## Fe5Co2Ni3 (P4/mmm, #123)
MACE-MPA-0 (machine-learned potential) results
unit cell volume: 115.0 Å³
number of formula units Z: 1

## NaFeO3 (R-3, #148)
r2SCANh results
unit cell volume (hexagonal axes, Z = 6): 324.5 Å³

## ZrN (P63/mmc, #194)
WC results
unit cell volume: 47.68 Å³
number of formula units Z: 2

## Sr2PdGa3 (Fmmm)
PET-MAD-S 1.6 (machine-learned potential) results
unit cell volume (48 atoms): 1210 Å³

## α-cristobalite SiO2 (P41212)
CHGNet 0.3.0 (machine-learned potential) results
unit cell volume (12 atoms): 186.5 Å³
volume per atom: 15.54 Å³

## CdAlF5 (Immm, #71)
PBEsol results
unit cell volume: 184.6 Å³
number of atoms in the cell: 14

## BP (P63/mmc, #194)
LDA results
unit cell volume: 61.75 Å³
number of atoms in the cell: 4
volume per atom: 15.44 Å³

## CsRb2Np3O12 (R-3m, #166)
r²SCAN results
unit cell volume (hexagonal axes): 1024 Å³
number of formula units Z: 3